crystal & space group & theory & energy above the convex hull [meV/atom] & cohesive energy [eV per atom] & mass per unit volume [g/cm³] \\
\hline
CuMgP$_{2}$O$_{7}$ & P2$_{1}$/c, monoclinic & DFT-r2SCAN & 0.0 & 5.24 & 3.67 \\
Cd$_{2}$(BO$_{3}$)(OH)·H$_{2}$O & P1, triclinic & DFT-r2SCAN & 46 & 4.16 & 4.52 \\
Eu$_{2}$MgSi$_{2}$O$_{7}$ & P$\bar{4}$2$_{1}$m, tetragonal & DFT-r2SCAN & 0.0 & 6.13 & 5.00 \\
K$_{2}$Ca$_{4}$Si$_{8}$O$_{21}$ & P$\bar{1}$, triclinic & DFT-r2SCAN & 0.0 & 6.16 & 2.76 \\